| Formula | Space group | Method | Density of states within about 0.2 eV of the Fermi level [states/eV per atom] | Mean Fermi velocity [10⁵ m/s] | Shear modulus (Hill average) [GPa] | Young's modulus (Hill average) [GPa] | Elastic constant C11 [GPa] | Elastic constant C12 [GPa] |
|---|---|---|---|---|---|---|---|---|
| Co1 Ga2 | P4/mmm | GGA-PBEsol | 0.539 | 5.364 | 71.65 | 182.8 | 261.2 | 31.54 |